First-principles data

Formula & Space group & Functional & Result \\
\hline
Cr5Ge3 & I4/mcm & PBE & unit cell volume 416.3 Å³; number of formula units Z 4 \\
TeO3 & R-3c & PET-MAD-S 1.6 (machine-learned potential) & cell volume (hexagonal axes) 277.3 Å³; number of formula units Z 6 \\
iron palladium selenide FePdSe₄ & P1̄, triclinic & r2SCAN & volume of the conventional unit cell 432.0 Å³; number of atoms in the cell 24; volume per atom 18.00 Å³ \\
Cu₂CdSiTeSe₃ & Cm, monoclinic & HSE06 & volume of the unit cell 384.8 Å³; number of formula units Z 2 \\
half-Heusler TiCoSb & F-43m & AM05 & conventional cell volume 196.4 Å³; number of formula units Z 4 \\
tetragonal U₃Si & - & HISS & unit cell volume 299.0 Å³; number of atoms in the cell 16 \\
molybdenum nickel germanide MoNiGe & Pnma, orthorhombic & r2SCAN & unit cell volume (Z = 4) 160.9 Å³ \\
intermetallic Y₅Sc₄In₄ & I4/m, tetragonal & r2SCAN & unit cell volume (Z = 2) 713.4 Å³ \\
ScMgAl2 & P4/mmm & r2SCAN & unit cell volume (Z = 1) 74.44 Å³; volume per atom 18.61 Å³ \\
palladium gallium silicide Pd₂GaSi & P2₁, monoclinic & r2SCAN & volume of the conventional unit cell 114.8 Å³; number of atoms in the cell 8 \\
CuPAsN & C2, monoclinic & PBEsol & unit cell volume 228.2 Å³; number of formula units Z 4; volume per atom 14.26 Å³ \\
zinc blende InN & - & GFN1-xTB (tight binding) & unit-cell volume (8 atoms) 139.3 Å³ \\
RbBiO2 & C2/c & PBE+D3(BJ) & unit cell volume (16 atoms) 338.7 Å³ \\
β-LiAl & - & TPSS & unit-cell volume (16 atoms) 251.6 Å³ \\
lithium beryllium nitride Li₄BeN₂ & R3̄m, rhombohedral & PBE & conventional cell volume (hexagonal axes) 197.6 Å³; number of atoms in the cell 21 \\
intermetallic ZnGa₈Al₂ & C2/m, monoclinic & r2SCAN & volume of the unit cell (22 atoms) 390.1 Å³; volume per atom 17.73 Å³ \\
intermetallic RhIrCu₄ & P4/mmm, tetragonal & PET-OMAD-S (machine-learned potential) & unit cell volume 73.50 Å³; number of formula units Z 1; volume per atom 12.25 Å³ \\
niobium zirconium titanium arsenide NbZrTi₂As₂ & Cmcm, orthorhombic & PBEsol & conventional cell volume 396.2 Å³; number of formula units Z 4 \\
intermetallic AgCd₂Ga & R3m, rhombohedral & r2SCAN+SOC & unit-cell volume (hexagonal axes, 12 atoms) 232.5 Å³ \\
lithium iridium telluride LiIrTe₂ & P3̄m1, trigonal & r2SCAN & cell volume (Z = 1) 88.20 Å³ \\
intermetallic PdCu₂Al & P4/mmm, tetragonal & PBEsol & cell volume 51.03 Å³; number of atoms in the cell 4 \\
Cu₂BeGeSe₄ & I4̄, tetragonal & r2SCAN & cell volume (16 atoms) 324.2 Å³; volume per atom 20.26 Å³ \\
ruthenium molybdenum selenide RuMo₂Se₄ & P1̄, triclinic & r2SCAN+rVV10 & conventional cell volume 296.9 Å³; number of formula units Z 2 \\
MgTe2O5 & Pbcn & LDA & cell volume (Z = 4) 442.2 Å³; volume per atom 13.82 Å³ \\
cotunnite-type ThS₂ & - & r2SCAN+D4 & unit cell volume (12 atoms) 268.8 Å³ \\
intermetallic In₈SnPb & C2/m, monoclinic & HSE12s & cell volume V (Z = 2) 545.2 Å³ \\
HCN & Imm2, orthorhombic & r2SCAN+D3 & volume of the conventional unit cell 76.56 Å³; number of formula units Z 2 \\
LaSbS₂Br₂ & P2₁/c, monoclinic & r2SCAN & cell volume 1421 Å³; number of formula units Z 8; volume per atom 29.61 Å³ \\
Hg₂Cd₃S₃Se₂ & Imm2, orthorhombic & PBEsol & unit cell volume 528.5 Å³; number of formula units Z 2 \\
U₂AsN₂ & P3̄m1, trigonal & r2SCAN & volume of the unit cell 86.90 Å³; number of atoms in the cell 5; volume per atom 17.38 Å³ \\
lutetium bismuth oxide Lu₂BiO₂ & I4/mmm, tetragonal & PET-OMat-S (machine-learned potential) & unit-cell volume (Z = 2) 191.7 Å³ \\
intermetallic Ba₂Mg₁₂Ga₇ & P3̄, trigonal & r2SCAN & volume of the unit cell 489.7 Å³; number of formula units Z 1 \\